Simulation summary

Compound & Space group & Case & Method & Remark & Result \\
\hline
Fe$_{3}$Al$_{3}$Ge$_{2}$ & P$\bar{1}$, triclinic & - & r²SCAN & - & volume 13.6 Å3/atom \\
YVO4 & I41/amd & interstitial V & r2SCAN with HSE06 band edges & further charges may be stable & luminescence band width at 300 K for capture of an electron by the defect with charge +3 0.53 eV \\
K$_{2}$BaPbBi$_{2}$ & Pmc2$_{1}$, orthorhombic & - & HSE & - & calculated electronic band gap 0.30 eV \\
VCo2Zn & P4/mmm & - & HSE & - & lowest optical-branch frequency at the BZ center (negative for an imaginary mode) 173.1 1/cm \\